Computed values

With optB86b-vdW, we obtain for Nb3C2Se2 [R-3m] a total spin moment of 0.00 μB/formula unit.
Calculations on Nb11Ga4 [P2/m] with r2SCAN meta-GGA yield a total spin moment of 0.00 μB/formula unit.
With r2SCAN+rVV10, we obtain for Sc3Zn2Al [Cmmm] a total spin moment of 0.00 μB/formula unit.
Calculations on Nb2N3 (niobium nitride) [Pnma, no. 62] with DFT-LDA yield a total spin moment of 0.00 μB/formula unit.
Calculations on Mn2CrB6 (manganese chromium boride) [P6/mmm, no. 191] with MS-PBEl (remark: another spin order may be lower) yield a total spin moment of 5.49 μB/formula unit.
With r2SCAN meta-GGA, we obtain for V3TiPt6Te3Se9S8 [P3, no. 143] (remark: the magnetic order is undecided) a total spin moment of 3.10 μB/formula unit.
With HSE06 hybrid DFT, we obtain for Th3AsN3 [R-3, no. 148] a total spin moment of 0.00 μB/formula unit.
With r2SCAN meta-GGA, we obtain for Ti2TaPt3 intermetallic [Imma, no. 74] a total spin moment of 1.11 μB/formula unit.
Calculations on 9R-barium manganese trioxide [R-3m, no. 166] with r2SCAN+U yield a total spin moment of 0.00 μB/formula unit.
Calculations on CoPt2Ni2 intermetallic [Imm2, no. 44] with DFT (PBE) (remark: another spin order may be lower) yield a total spin moment of 3.95 μB/formula unit.
Calculations on Na2BaSiTe4 [I-42m] with r2SCAN+rVV10 yield a total spin moment of 0.00 μB/formula unit.
Calculations on BaAg2Cl6 (barium silver chloride) [Immm, no. 71] with r2SCAN+rVV10 yield a total spin moment of 0.00 μB/formula unit.
With r2SCAN meta-GGA, we obtain for dinickel orthosilicate [Fd-3m, no. 227] (remark: other calculations of this phase find no net moment) a total spin moment of 4.00 μB/formula unit.
Calculations on VFeSi [Pnma] with r2SCAN meta-GGA yield a total spin moment of 0.00 μB/formula unit.
Calculations on VGaAl2 [I-4m2] with r2SCAN+rVV10 yield a total spin moment of 0.00 μB/formula unit.
Calculations on CoCu6 intermetallic [R-3, no. 148] with DFT (PBEsol) (remark: another spin order may be lower) yield a total spin moment of 1.36 μB/formula unit.
Calculations on CuSbS3 [R-3, no. 148] with r2SCAN+rVV10 yield a total spin moment of 0.00 μB/formula unit.
With r2SCAN meta-GGA, we obtain for In2Zr5N3 (indium zirconium nitride) [R-3m, no. 166] a total spin moment of 0.00 μB/formula unit.
Calculations on Li4NbCo3O8 (lithium niobium cobalt oxide) [R-3m, no. 166] with DFT (PBEsol) (remark: another spin order may be lower) yield a total spin moment of 9.96 μB/formula unit.
With DFT (PBEsol), we obtain for LaCoNi4 [Cmmm] a total spin moment of 2.54 μB/formula unit.
With r2SCAN+rVV10, we obtain for Na2Pd2In [Immm] a total spin moment of 0.00 μB/formula unit.
Calculations on Ti5Cu3 [P-4m2] with DFT (PBEsol) (remark: another spin order may be lower) yield a total spin moment of 0.80 μB/formula unit.
Calculations on KPb4LaF12 [C2/m] with r2SCAN meta-GGA yield a total spin moment of 0.00 μB/formula unit.
Calculations on MgHfZn2 intermetallic [P6_3/mmc, no. 194] with r2SCAN meta-GGA yield a total spin moment of 0.00 μB/formula unit.